compound & space group & method & result \\
\hline
GaCrTeO6 & P42nm & r2SCAN+U & one-dimensional rms displacement of Ga atoms at 0 K 0.035 Å; one-dimensional rms displacement of Cr atoms at 0 K 0.034 Å; one-dimensional rms displacement of Te atoms at 0 K 0.026 Å; one-dimensional rms displacement of O atoms at 0 K 0.051 Å \\
stannite copper manganese tin sulfide & - & r2SCAN & one-dimensional rms displacement of Cu atoms at 0 K 0.055 Å; one-dimensional rms displacement of Mn atoms at 0 K 0.051 Å; one-dimensional rms displacement of Sn atoms at 0 K 0.039 Å; one-dimensional rms displacement of S atoms at 0 K 0.052 Å \\
La$_{2}$TiO$_{5}$ & No. 62 & r2SCAN & one-dimensional rms displacement of La atoms at 0 K 0.033 Å; one-dimensional rms displacement of Ti atoms at 0 K 0.040 Å; one-dimensional rms displacement of O atoms at 0 K 0.060 Å \\
K$_{6}$CoS$_{4}$ & No. 186 & r2SCAN+rVV10 & one-dimensional rms displacement of K atoms at 0 K 0.064 Å; one-dimensional rms displacement of Co atoms at 0 K 0.048 Å; one-dimensional rms displacement of S atoms at 0 K 0.059 Å \\
FrLuMo2O8 & P-3m1 & r2SCAN+U & one-dimensional rms displacement of Fr atoms at 0 K 0.046 Å; one-dimensional rms displacement of Lu atoms at 0 K 0.035 Å; one-dimensional rms displacement of Mo atoms at 0 K 0.038 Å; one-dimensional rms displacement of O atoms at 0 K 0.075 Å \\
Ti$_{8}$AlC$_{4}$ & No. 87 & r2SCAN & one-dimensional rms displacement of Ti atoms at 0 K 0.039 Å; one-dimensional rms displacement of Al atoms at 0 K 0.056 Å; one-dimensional rms displacement of C atoms at 0 K 0.052 Å \\
G-phase Hf$_{6}$Co$_{16}$Si$_{7}$ & - & r2SCAN & one-dimensional rms displacement of Hf atoms at 0 K 0.029 Å; one-dimensional rms displacement of Co atoms at 0 K 0.037 Å; one-dimensional rms displacement of Si atoms at 0 K 0.044 Å \\
ThPdIn & No. 189 & r2SCAN & one-dimensional rms displacement of Th atoms at 0 K 0.031 Å; one-dimensional rms displacement of Pd atoms at 0 K 0.041 Å; one-dimensional rms displacement of In atoms at 0 K 0.037 Å \\
YF3 & Cmcm & r2SCAN & one-dimensional rms displacement of Y atoms at 0 K 0.035 Å; one-dimensional rms displacement of F atoms at 0 K 0.058 Å \\
PrPtAl & No. 62 & r2SCAN & one-dimensional rms displacement of Pr atoms at 0 K 0.036 Å; one-dimensional rms displacement of Pt atoms at 0 K 0.034 Å; one-dimensional rms displacement of Al atoms at 0 K 0.054 Å \\
TiTe3O8 & Ia-3 & r2SCAN & one-dimensional rms displacement of Ti atoms at 0 K 0.040 Å; one-dimensional rms displacement of Te atoms at 0 K 0.035 Å; one-dimensional rms displacement of O atoms at 0 K 0.061 Å \\
MnInHfS$_{3}$ & No. 63 & r2SCAN & one-dimensional rms displacement of Mn atoms at 0 K 0.052 Å; one-dimensional rms displacement of In atoms at 0 K 0.057 Å; one-dimensional rms displacement of Hf atoms at 0 K 0.035 Å; one-dimensional rms displacement of S atoms at 0 K 0.051 Å \\
LaOS & No. 64 & r2SCAN & one-dimensional rms displacement of La atoms at 0 K 0.033 Å; one-dimensional rms displacement of O atoms at 0 K 0.058 Å; one-dimensional rms displacement of S atoms at 0 K 0.055 Å \\
Ba2GaBiO & P21/m & r2SCAN+rVV10 & one-dimensional rms displacement of Ba atoms at 0 K 0.041 Å; one-dimensional rms displacement of Ga atoms at 0 K 0.047 Å; one-dimensional rms displacement of Bi atoms at 0 K 0.037 Å; one-dimensional rms displacement of O atoms at 0 K 0.065 Å \\
CuGa3As2Te2 & P-4m2 & r2SCAN+rVV10 & one-dimensional rms displacement of Cu atoms at 0 K 0.050 Å; one-dimensional rms displacement of Ga atoms at 0 K 0.044 Å; one-dimensional rms displacement of As atoms at 0 K 0.041 Å; one-dimensional rms displacement of Te atoms at 0 K 0.038 Å \\
Pb$_{2}$(BO$_{3}$)Br & No. 150 & r2SCAN & one-dimensional rms displacement of Pb atoms at 0 K 0.037 Å; one-dimensional rms displacement of B atoms at 0 K 0.057 Å; one-dimensional rms displacement of O atoms at 0 K 0.065 Å; one-dimensional rms displacement of Br atoms at 0 K 0.060 Å \\
Egyptian blue (CaCuSi$_{4}$O$_{10}$) & - & r2SCAN & one-dimensional rms displacement of Ca atoms at 0 K 0.049 Å; one-dimensional rms displacement of Cu atoms at 0 K 0.040 Å; one-dimensional rms displacement of Si atoms at 0 K 0.042 Å; one-dimensional rms displacement of O atoms at 0 K 0.062 Å \\